1. amorphous Si74B17Ge9 oxide: r2SCAN (remark: a learned potential made the glass) static dielectric constant 3.861
2. amorphous silicon germanium oxide (Si0.85Ge0.15O2): r2SCAN (remark: a learned potential made the glass) static dielectric constant 4.158
3. a-As–Se–S (9 at.% As, 6 at.% Se and 85 at.% S): r2SCAN (remark: a learned potential made the glass) static dielectric constant 5.218
4. a-ZnSnGaOx (Zn:Sn:Ga = 40:33:27): r2SCAN (remark: a learned potential made the glass) static dielectric constant 13.654
5. a-LaHfSrOx (La:Hf:Sr = 44:28:28): r2SCAN (remark: a learned potential made the glass) static dielectric constant 21.4
6. a-HfTaSiOx (Hf:Ta:Si = 56:39:5): r2SCAN (remark: a learned potential made the glass) static dielectric constant 17.256
7. a-HfZrAlOx (Hf:Zr:Al = 51:29:20): r2SCAN (remark: a learned potential made the glass) static dielectric constant 19.860
8. amorphous Ge44S32Te24: r2SCAN (remark: a learned potential made the glass) static dielectric constant 19.832
9. a-SnSiZnOx (Sn:Si:Zn = 66:27:7): r2SCAN (remark: a learned potential made the glass) static dielectric constant 10.802
10. a-In-W-O (cation ratio In:W = 94:6): r2SCAN (remark: a learned potential made the glass) static dielectric constant 15.960
11. a-(In0.6Ga0.4)2O3: r2SCAN (remark: a learned potential made the glass) static dielectric constant 16.430
12. a-Ge–As–Te–Se (37 at.% Ge, 14 at.% As, 29 at.% Te and 20 at.% Se): r2SCAN (remark: a learned potential made the glass) static dielectric constant 20.450
13. amorphous Ta92Nb8 oxide: r2SCAN (remark: a learned potential made the glass) static dielectric constant 18.985
14. a-Hf-La-O-N (cation ratio Hf:La = 89:11, N/(N+O) = 0.05): r2SCAN (remark: a learned potential made the glass) static dielectric constant 21.278
15. a-Hf-O-N (N/(N+O) = 0.45): r2SCAN (remark: a learned potential made the glass) static dielectric constant 23.1
16. amorphous Zn73In13Hf9Sn5 oxide: r2SCAN (remark: a learned potential made the glass) static dielectric constant 15.361